{"formula": "Zn(0001) deposited on YSb(100)", "xc": "r2SCAN+rVV10", "work of separation [J/m²]": 0.93, "shortest nearest-neighbor distance across the interface [Å]": 2.68, "contact potential difference Φ(Zn) − Φ(YSb) [eV]": 0.07}
{"formula": "LiTiRhPb", "sg": "F-43m", "case": "at 2.5 GPa", "xc": "HLE16", "remark": "doubtful", "mean electronic dielectric constant ε_∞": 28.54, "n_avg (long-wavelength limit, mean over directions)": 5.343}